First-principles data

formula, symmetry, functional, remark, result
Ag2 Hf1 S3, #64, DFT (r2SCAN), -, net magnetic moment 0.00 μB/formula unit
Zr2Al4C5, R-3m, DFT (r2SCAN), -, magnetic moment 0.00 μB per formula unit
In2 K3 Te4, #1, r2SCANh, -, total spin moment 0.00 μB/formula unit
Bi1 O4 Y1, #13, r2SCANh, -, total spin moment 0.00 μB/formula unit
Am1 I2, #14, hybrid DFT (HSE06), -, total magnetic moment 7.00 μB/formula unit
Fe1 Mn1 Si1, #189, DFT (r2SCAN), -, net magnetic moment 4.97 μB per formula unit
In4 La1 Ni1, #63, DFT (r2SCAN), -, total spin moment 0.00 μB/formula unit
Nb5 Te4, #87, DFT (r2SCAN), -, M_tot 0.00 μB per formula unit
Hf1 Ra1 S3, #194, r2SCAN+rVV10, -, magnetic moment 0.00 μB/formula unit
Br2 Eu1, #225, DFT (r2SCAN), -, magnetic moment 7.00 μB per formula unit
CrPt4, P-1, BEEF-vdW, -, total magnetization per formula unit 0.00 μ_B
OsBrCl4, P-1, r2SCAN+rVV10, -, total magnetization per formula unit 0.00 μ_B
B5 Ce1 W4, #63, DFT-PBE, -, total magnetization per formula unit 0.00 μ_B
Cl5 I1 K2 Re1, #107, AM05, another spin order may be lower, total magnetization per formula unit 3.00 μ_B
Hf3 O12 Pb4 Ti1, #8, DFT (r2SCAN), -, total magnetization per formula unit 0.00 μ_B
Heusler Co2TiAl, -, RPBE, -, M_tot 1.0 μB per formula unit
GaSiO2(BO3), C2/c, DFT (r2SCAN), -, magnetic moment 0.00 μB per formula unit
Sr2LaMn2FeO9, P-3c1, r2SCAN+U, -, magnetic moment per formula unit 0.00 μB
F4 Mn3 O2, #136, r2SCAN+U, -, total magnetization per formula unit 0.00 μ_B
Al1 In1 Ni6, #123, DFT-PBEsol, -, total magnetic moment per formula unit 1.32 μB
Cs1 Li1 S2 Zn1, #119, r2SCAN+rVV10, -, total magnetic moment per formula unit 0.00 μB
Fe1 N2 Pr1, #63, DFT (r2SCAN), 4f moments left out, magnetic moment 0.00 μB per formula unit
Au1 Ir1 O2, #166, DFT (r2SCAN), -, total magnetization per formula unit 0.00 μ_B
Co3FeO4, Pm-3m, DFT (r2SCAN), -, total spin moment per formula unit 0.00 μB
ErPdGa, Pnma, WC, other calculations of this phase find no net moment, net magnetic moment 2.48 μB per formula unit
H2 N2 Si1, #122, DFT (r2SCAN), -, total magnetization per formula unit 0.00 μ_B
C14 HfOs2, -, DFT-PBE, -, total magnetization per formula unit 0.00 μ_B
B2 Co1 Mn1, #11, DFT-PBEsol, not the ground state; doubtful, magnetic moment 0.00 μB per formula unit
Er2 Mo1 O6, #13, DFT (r2SCAN), 4f moments left out, total magnetization per formula unit 0.00 μ_B
Ga2 S1 Te1, #58, optB86b-vdW, -, total spin moment 0.00 μB per formula unit
B1 Be1 H6 K1, #4, DFT-PBE, -, magnetic moment per formula unit 0.00 μB
Au1 Na2 Sb1 Te4, #121, r2SCAN+rVV10, -, magnetic moment 0.00 μB/formula unit